First-principles data

Rh2ZnAl (Fm-3m) | r2SCAN meta-GGA | unit-cell volume 211.4 Å³ | number of atoms in the cell 16
HfMnNiRh (F-43m) | revTPSS | unit cell volume 233.1 Å³ | number of formula units Z 4
IrMgSc₂ (Fm-3m) | AM05+SOC | unit cell volume 290.2 Å³ | number of atoms in the cell 16
HoNiSb₂ (P4/nmm) | r2SCAN meta-GGA | conventional cell volume (Z = 2) 175.0 Å³
Ca₄GeMg₄Sn₃ (I4mm) | r2SCAN meta-GGA | unit cell volume 637.1 Å³ | number of atoms in the cell 24 | volume per atom 26.54 Å³
Ga₃Ge₂Nd₃O₁₀S₃ (P-62c) | MS2 | cell volume (Z = 2) 641.3 Å³
AsDyNi (P6₃/mmc) | DFT (PBE) | unit cell volume 218.8 Å³ | number of formula units Z 4
Cs6Te2S (P-3m1) | DFT (PBE) | unit cell volume (Z = 1) 502.7 Å³
AlAu₆Y₂ (C2/m) | DFT (PBEsol) (remark: doubtful: it relaxed to a cell whose proportions differ from the given one's by over 8%) | cell volume (18 atoms) 351.3 Å³
Sc3Nb3Rh4In6 (Amm2) | r2SCAN meta-GGA | unit cell volume (32 atoms) 606.6 Å³
Al₄Co₅Mo₂Ni (I4/mmm) | SevenNet-l3i5 (machine-learned potential) | conventional cell volume 298.8 Å³ | number of formula units Z 2
Au₃Be₃LiMn (R3) | PET-OMat-S (machine-learned potential) | volume of the conventional unit cell (hexagonal axes) 322.0 Å³ | number of atoms in the cell 24
CaO₃Zr (Cmcm) | SevenNet-l3i5 (machine-learned potential) | unit cell volume (Z = 4) 260.3 Å³
InGa3Al2P6 (Cm) | HSE06 hybrid DFT | conventional cell volume (24 atoms) 510.5 Å³
AsBrSe (P2₁/m) | r2SCAN+D3(BJ) | volume of the unit cell 159.9 Å³ | number of formula units Z 2
SnSi3Ge4 (Amm2) | GFN1-xTB (tight binding) | cell volume (16 atoms) 386.1 Å³
Mg₆O₈Zr (Fm-3m) | PET-OMAD-S+D3(BJ) (machine-learned potential) | unit cell volume 615.3 Å³ | number of atoms in the cell 60
CdCl₂ (P4₂/nmc) | SevenNet-0+D3(BJ) (machine-learned potential) | volume of the unit cell (Z = 2) 149.8 Å³
KMgAs (P4/nmm) | DFT (PBEsol) | volume of the unit cell 158.5 Å³ | number of atoms in the cell 6 | volume per atom 26.41 Å³
NaCl-type SSc | CHGNet 0.3.0 (machine-learned potential) | cell volume V 142.8 Å³ | number of atoms in the cell 8 | volume per atom 17.85 Å³
Sc2LiAgTe4 (Ima2) | DFT (PBEsol) | unit cell volume 817.2 Å³ | number of formula units Z 4
KLiZnTe2 (I-4m2) | r2SCAN meta-GGA | unit cell volume (Z = 2) 287.1 Å³ | volume per atom 28.71 Å³
ordered GeS₀.₈Te₀.₂ (R-3m) | PET-OMat-S (machine-learned potential) | unit cell volume (hexagonal axes, 30 atoms) 642.5 Å³
AlB₂BiO₆ (P-31c) | r2SCAN meta-GGA | unit cell volume 204.2 Å³ | number of formula units Z 2 | volume per atom 10.21 Å³